Computed values

Task: estimate the PBEsol+DMFT result for Fe3GaN (Cmcm, #63) ((001) biaxial strain, ε_∥ = +1.5%, ε_⊥ = 0).
Answer: electronic heat capacity coefficient 111.25 mJ/(mol K²)

Q: What does PBEsol+DMFT give for 3R-niobium diselenide (NbSe2)?
A: The electronic heat capacity coefficient is 7.929 mJ/(mol K²).
Experimentally, NbSe2 (P63/mmc) has a Sommerfeld coefficient of 20.49 mJ/(mol K²).

Task: estimate the PBEsol+DMFT result for γ′-trinickel aluminide (Ni3Al) (Pm-3m, #221) (+2% uniaxial deformation along [001]).
Answer: electronic heat capacity coefficient 21.424 mJ/(mol K²)
Experiment gives unstrained Ni3Al (Cu3Au type, Pm-3m) a Sommerfeld coefficient of 26 mJ/(mol K²).

Q: What does PBEsol+DMFT give for NbAuAl (Cmcm, #63)?
A: The electronic heat capacity coefficient is 6.870 mJ/(mol K²).

Q: What does PBEsol+DMFT give for Zr2MoSi2 (P4/mbm, #127)?
A: The electronic heat capacity coefficient is 3.870 mJ/(mol K²).

Q: What does PBEsol+DMFT give for the (10-10) surface of ZrCoC (P-62m, #189) (10.3 Å thick film)?
A: The electronic heat capacity coefficient is 11.487 mJ/(mol K²).

Task: estimate the PBEsol+DMFT result for CaNiAsN (P4/nmm, #129).
Answer: electronic heat capacity coefficient 3.300 mJ/(mol K²)

Q: What does PBEsol+DMFT give for VSb3Rh12 (Im-3m, #229)?
A: The electronic heat capacity coefficient is 21.39 mJ/(mol K²).

Task: estimate the PBEsol+DMFT result for Ru3Co2Ag5 (R-3m).
Answer: electronic heat capacity coefficient 84.92 mJ/(mol K²)

Task: estimate the PBEsol+DMFT result for FePdS2 (P-6m2, #187).
Answer: electronic heat capacity coefficient 12.412 mJ/(mol K²)

Task: estimate the PBEsol+DMFT result for MgSc2Ni (P4/mmm, #123).
Answer: electronic heat capacity coefficient 8.400 mJ/(mol K²)

Task: estimate the PBEsol+DMFT result for Fe6Al2PN (C2/m).
Answer: electronic heat capacity coefficient 188.6 mJ/(mol K²)